Simulation summary

Formula, Space group, Method, Result
Ba2FeTiO6, Fm-3m, r2SCAN+U, dNN(Fe–O) 1.99 Å; dNN(Ti–O) 2.00 Å; dNN(Ba–O) 2.82 Å
Na3GaP2, Ibam, r2SCAN, dNN(Ga–P) 2.43 Å; dNN(Na–P) 2.85 Å
BaLaAu4, I-4m2, r2SCAN, dNN(Au–Au) 2.71 Å; dNN(La–Au) 3.31 Å; dNN(Ba–Au) 3.32 Å
SrCu2Zn3, No. 191, r2SCAN, dNN(Cu–Zn) 2.57 Å; dNN(Sr–Cu) 3.11 Å
C12H7Cl3, P-1, r2SCAN+rVV10, dNN(C–H) 1.08 Å; dNN(C–C) 1.38 Å; dNN(C–Cl) 1.72 Å
Na3Ce2MgS6, No. 12, r2SCAN, dNN(Mg–S) 2.70 Å; dNN(Ce–S) 2.77 Å; dNN(Na–S) 2.90 Å
La3Cu, No. 63, r2SCAN, dNN(La–Cu) 3.02 Å
BiMg2VO6, Pnma, r2SCAN, dNN(V–O) 1.68 Å; dNN(Mg–O) 1.98 Å; dNN(Bi–O) 2.20 Å
Rb2MgPa2Te6, No. 12, r2SCAN+rVV10, dNN(Mg–Te) 3.03 Å; dNN(Pa–Te) 3.09 Å; dNN(Rb–Te) 3.63 Å
Cm5Nb2O12, No. 12, r2SCAN, dNN(Nb–O) 1.96 Å; closest curium–oxygen separation 2.35 Å
Nb4PTe4, Pbam, r2SCAN+rVV10, dNN(P–P) 2.42 Å; dNN(Nb–P) 2.54 Å; dNN(Nb–Te) 2.83 Å
Sc3Ir4Ga, No. 47, r2SCAN, dNN(Ir–Ga) 2.67 Å; dNN(Sc–Ir) 2.69 Å
NpH4I5, No. 1, r2SCAN+rVV10, dNN(H–H) 0.75 Å; dNN(Np–H) 2.63 Å; dNN(I–I) 2.85 Å; dNN(Np–I) 2.95 Å
AuIrSe4, P2/m, r2SCAN, dNN(Se–Se) 2.45 Å; dNN(Ir–Se) 2.49 Å; dNN(Au–Se) 2.52 Å
Ti2AgAu, No. 51, r2SCAN, dNN(Ti–Au) 2.71 Å; dNN(Ti–Ag) 2.76 Å
Pd2PtBi4, C2/m, r2SCAN+rVV10, dNN(Pd–Bi) 2.74 Å; dNN(Pt–Bi) 2.80 Å
Sr3MgPt3, No. 63, r2SCAN, dNN(Mg–Pt) 2.68 Å; dNN(Pt–Pt) 2.74 Å; dNN(Sr–Pt) 3.08 Å
Zr2FeCo, No. 123, r2SCAN, dNN(Zr–Fe) 2.76 Å; dNN(Zr–Co) 2.78 Å
fluorite neptunium dioxide, -, r2SCAN, dNN(Np–O) 2.35 Å
Rb3Ag2PdBr9, No. 164, r2SCAN+rVV10, dNN(Pd–Br) 2.55 Å; dNN(Ag–Br) 2.67 Å; dNN(Rb–Br) 3.67 Å
CaAg, No. 62, r2SCAN, dNN(Ag–Ag) 2.85 Å; dNN(Ca–Ag) 3.16 Å
ScCu3, No. 166, r2SCAN, dNN(Cu–Cu) 2.44 Å; dNN(Sc–Cu) 2.83 Å
LaTiNi2Ge2, No. 164, r2SCAN, dNN(Ni–Ge) 2.40 Å; dNN(Ti–Ni) 2.60 Å; dNN(La–Ge) 3.16 Å
RbTl(SeO4)2, R-3, r2SCAN, dNN(Se–O) 1.62 Å; dNN(Tl–O) 2.25 Å; dNN(Rb–O) 3.06 Å